## YScO3/LaAl0.5Sc0.5O3 heterojunction, strained to YScO3 (001)
a dielectric-dependent hybrid + SOC results
remark: this method failed a lab check: barrier for electrons
CBM of LaAl0.5Sc0.5O3 relative to YScO3: -0.410 eV

## PbZrO3(001) (distorted by relaxation)/Rh(100) stack
r2SCAN+rVV10 results
remark: an idealized interface; this method failed its lab check
inverse interface capacitance 1/C_i (ions frozen): -1.2 m²/F
clamped-ion equivalent oxide thickness change ΔEOT: -0.4 Å